Computed values

## amorphous Si81Zr19 oxide
r²SCAN+rVV10 results
remark: a learned potential made the glass
density: 2.746 g/cm³
Young's modulus: 61.903 GPa
mean coordination of the cations: 4.160
mean bond length: 1.705 Å
formation energy: -3.066 eV/atom

## Mn3O4 [I41/amd, #141]
DFT (r2SCAN) results
density: 4.88 g/cm³
energy above competing phases: -55 meV/atom
cohesive energy: 5.09 eV/atom
measured: density = 4.84 g/cm³ (tetragonal, 298 K), cohesive energy = 3226.6 kJ/mol (enthalpy of atomisation at 298 K)

## NbV2Sn [Ama2, #40]
DFT (r2SCAN) results
density: 7.79 g/cm³

## amorphous Sn80Zr14Ge6 oxide
r²SCAN+rVV10 results
remark: a learned potential made the glass
density: 6.32 g/cm³

## amorphous Ge28Sn11Te61
r²SCAN+rVV10 results
remark: a learned potential made the glass
density: 5.605 g/cm³
Young's modulus: 24.404 GPa
mean coordination: 2.810
mean bond length: 2.774 Å
formation energy: 0.007 eV/atom

## Na2In2SeTe3 [C2, #5]
DFT (PBEsol) results
density: 4.325 g/cm³
mean distance to the nearest neighbour: 2.735 Å
lattice constant a: 13.03 Å
lattice constant b: 7.174 Å
lattice constant c: 7.041 Å
β of the conventional cell: 120.6 °

## CaCl4 [P-1, #2]
DFT (r2SCAN) results
density: 2.273 g/cm³
mean distance to the nearest neighbour: 2.469 Å
lattice constant a: 5.190 Å
lattice constant b: 7.540 Å
lattice constant c: 7.690 Å
mean distance from the Ca site to its 7 nearest neighbours: 2.818 Å

## amorphous Si–Al–O–N (39.6 at.% Si, 2.5 at.% Al, 7.5 at.% O and 50.3 at.% N)
r²SCAN+rVV10 results
remark: a learned potential made the glass
density: 2.977 g/cm³
Young's modulus: 227.059 GPa
mean coordination of the cations: 4.024
mean bond length: 1.738 Å
formation energy: -1.292 eV/atom

## amorphous CoScB (atomic ratio Co:Sc:B = 81:12:7)
DFT (r2SCAN) results
remark: a learned potential made the glass
density: 7.590 g/cm³
formation energy: -0.007 eV/atom

## ordered Bi2Se0.5Te2.5 [Imm2, #44]
DFT (PBEsol) results
density: 8.177 g/cm³
mean distance to the nearest neighbour: 3.080 Å
lattice constant a: 4.215 Å
lattice constant b: 6.295 Å
lattice constant c: 23.77 Å
mean distance from the Bi site to its 6 nearest neighbours: 3.151 Å

## Zr4B33 [P-3m1, #164], nonmagnetic calculation
DFT (r2SCAN) results
density: 3.99 g/cm³
cohesive energy: 6.42 eV/atom
states at Fermi level: 0.101 per eV per atom

## Zr2S5 [P21/m]
r²SCAN+rVV10 results
density: 3.73 g/cm³
energy above competing phases: 2 meV/atom
cohesive energy: 5.50 eV/atom
measured: Zr2S5 (phase not stated): density = 4.1 g/cm³

## PdV2O6 [C2/c, #15]
r²SCAN+U results
density: 4.03 g/cm³
energy above competing phases: 24 meV/atom

## amorphous AsS3
r²SCAN+rVV10 results
remark: a learned potential made the glass
density: 2.621 g/cm³
Young's modulus: 11.4 GPa
mean coordination: 2.25
mean bond length: 2.203 Å
formation energy: -0.0125 eV/atom

## LiGaCl4 [P21/c, #14]
DFT (r2SCAN) results
density: 2.44 g/cm³
energy above competing phases: -43 meV/atom
cohesive energy: 3.21 eV/atom

## Mg6HgIn [P-6m2, #187]
DFT (r2SCAN) results
density: 4.47 g/cm³
energy above competing phases: 11 meV/atom
cohesive energy: 1.77 eV/atom
states at Fermi level: 0.31 per eV per atom

## ZrCo3Ge3 [Fmmm, #69]
DFT (r2SCAN) results
density: 8.48 g/cm³
energy above competing phases: 81 meV/atom
cohesive energy: 4.78 eV/atom
states at Fermi level: 0.45 per eV per atom

## V2CrN [P63/mmc, #194]
DFT (r2SCAN) results
density: 6.446 g/cm³
mean distance to the nearest neighbour: 2.142 Å
lattice constant a: 2.790 Å
lattice constant c: 12.83 Å
mean distance from the V site to its 3 nearest neighbours: 1.990 Å

## scrutinyite (PbO2), nonmagnetic calculation
DFT (r2SCAN) results
density: 9.63 g/cm³
cohesive energy: 3.76 eV/atom
states at Fermi level: 0.025 per eV per atom
measured: PbO2 (P42/mnm): cohesive energy = 3.34 eV per atom (heats of formation); PbO2 (α (columbite type), Pbcn): density = 9.75 g/cm³

## Zr13Nb3N16 [Pm-3m, #221]
DFT (PBEsol) results
density: 7.59 g/cm³
energy above competing phases: 37 meV/atom
states at Fermi level: 0.34 per eV per atom

## amorphous TiWB (atomic ratio Ti:W:B = 64:6:30)
DFT (r2SCAN) results
remark: a learned potential made the glass
density: 5.52 g/cm³

## Ta2NbPt [P4/mmm, #123]
DFT (r2SCAN) results
density: 15.79 g/cm³
mean distance to the nearest neighbour: 2.816 Å
lattice constant a: 4.451 Å
lattice constant c: 3.450 Å
mean distance from the Pt site to its 8 nearest neighbours: 2.816 Å

## HgZnSnS4 [I-4, #82]
r²SCAN+rVV10 results
density: 5.09 g/cm³
energy above competing phases: 55 meV/atom
cohesive energy: 3.11 eV/atom

## Li2YBiTe4 [P2/m, #10]
DFT (r2SCAN) results
density: 5.778 g/cm³
mean distance to the nearest neighbour: 3.071 Å
lattice constant a: 7.537 Å
lattice constant b: 4.376 Å
lattice constant c: 7.610 Å
β of the conventional cell: 109.7 °